Within DFT (PBEsol), Ga3AlAs2Sb2 (Pmm2) is found to have a volume of the conventional unit cell of 205.6 Å³, a number of atoms in the cell of 8 and a volume per atom of 25.70 Å³.
Within DFT (PBEsol), ordered In0.5Al0.5B2N3 (Cm, no. 8) is found to have a cell volume V (24 atoms) of 189.9 Å³.
Within DFT (r2SCAN), Ba3NbSb2NTe (Pnma, no. 62) is found to have a volume of the unit cell of 1196 Å³, a number of formula units Z of 4 and a volume per atom of 37.38 Å³.
Within DFT (PBEsol), SrCa2PbTeSe3 (Pm) is found to have a conventional cell volume of 229.9 Å³ and a number of formula units Z of 1.